Calculations on Ag₂ZnAl₂S₅ (Cm) with r2SCAN yield an orientationally averaged effective hole mass (harmonic average) of 0.884 m0.
Calculations on rubidium hexachlorotellurate (Rb₂TeCl₆) (I4/m) with r2SCAN (remark: doubtful) yield an orientationally averaged effective hole mass (harmonic average) of 2.021 m0.
Calculations on BaSbO₃ (R3̄) with SCAN (remark: doubtful) yield an orientationally averaged effective hole mass (harmonic average) of 0.659 m0.
Calculations on Ba₂MgSO₆ (Fm3̄m) with mBJ (remark: doubtful) yield an orientationally averaged effective hole mass (harmonic average) of 1.998 m0.
With r2SCAN, we obtain for Ag2Zn2AlGaSe6 (P1) (-1.5% uniaxial strain along [010]) an orientationally averaged effective hole mass (harmonic average) of 0.872 m0, a strain-induced change in total energy of 1.044 meV/atom and a σ_uniaxial (tensile > 0) of -0.928 GPa.
With r2SCAN, we obtain for Sn₄O₂F₂IBr (Cmm2) an orientationally averaged effective hole mass (harmonic average) of 1.220 m0 and a highest zone-center phonon frequency of the computed cell of 440.8 cm-1.
With LDA, we obtain for Ti₂Au₂AlIn (P4̄m2) (remark: doubtful) an orientationally averaged effective hole mass (harmonic average) of 0.997 m0.
Calculations on a 2D sheet of ordered ReSe₀.₅Te₁.₅ (P1̄) (number of layers: 1) with rVV10 yield an orientationally averaged effective hole mass (harmonic average) of 0.937 m0.
Calculations on 3R-gallium(II) selenide (uniaxial [112̄0] strain of +1.5%) with rev-vdW-DF2 yield an orientationally averaged effective hole mass (harmonic average) of 0.163 m0, a strain-induced change in total energy of 1.293 meV/atom and a σ_uniaxial (tensile > 0) of 1.163 GPa. Experiment gives GaSe (phase not stated) a hole mass of 0.5 m_e (density-of-states, approximate value, p-type, Hall constant).
Calculations on Y₂InGaC₂O₂ (P3m1) with r2SCAN yield an orientationally averaged effective hole mass (harmonic average) of 0.568 m0, a G_VRH of 81.59 GPa, an E_VRH of 206.3 GPa, an elastic tensor component C11 of 275.1 GPa and an elastic tensor component C12 of 78.79 GPa.
Calculations on Mg3GeSe4 (I-42m) with r2SCAN yield an orientationally averaged effective hole mass (harmonic average) of 0.770 m0.
Calculations on C₂H₆Mg (P2₁/c) with r2SCAN yield an orientationally averaged effective hole mass (harmonic average) of 2.514 m0.
Calculations on potassium fluoride (KF) (Fm3̄m) with AM05 (remark: doubtful) yield an orientationally averaged effective hole mass (harmonic average) of 2.829 m0.
With PBEsol, we obtain for KRb₂F₃ (I4/mmm) (remark: doubtful) an orientationally averaged effective hole mass (harmonic average) of 5.232 m0.
Calculations on boron antimonide (BSb) (P4₂/mnm) ([110]–[001] shear strain: +2.4%) with PBEsol+D3(BJ) yield an orientationally averaged effective hole mass (harmonic average) of 0.297 m0, a strain-induced change in total energy of 2.419 meV/atom and a tangential stress of 1.750 GPa.
Calculations on Hg2PbTe3 (Cmc21) with PBEsol yield an orientationally averaged effective hole mass (harmonic average) of 0.535 m0.
Calculations on LaInS₂ (P6₃/mmc) with mBEEF yield an orientationally averaged effective hole mass (harmonic average) of 0.447 m0.
With PBEsol, we obtain for BaSrSn2S4 (P2/m) (remark: doubtful) an orientationally averaged effective hole mass (harmonic average) of 0.458 m0.
Calculations on Ba₂HFCl₂ (P4̄m2) with HSE06 (remark: doubtful) yield an orientationally averaged effective hole mass (harmonic average) of 3.752 m0.
Calculations on Ba2CaUO6 (Fm-3m) with LAK (remark: doubtful) yield an orientationally averaged effective hole mass (harmonic average) of 1.763 m0.
With PBEsol, we obtain for Pb₄HgSe₃Te₂ (R3m) an orientationally averaged effective hole mass (harmonic average) of 0.642 m0.
Calculations on scandium(III) selenide (Sc₂Se₃) (P2₁/m) with r2SCAN+D3(BJ)-ATM yield an orientationally averaged effective hole mass (harmonic average) of 0.498 m0.
With r2SCAN, we obtain for barium titanium sulfide (BaTiS₃) (P3m1) an orientationally averaged effective hole mass (harmonic average) of 0.978 m0.
With r2SCAN+rVV10, we obtain for Li₂CdTe₂ (P2₁/m) (remark: doubtful) an orientationally averaged effective hole mass (harmonic average) of 0.478 m0.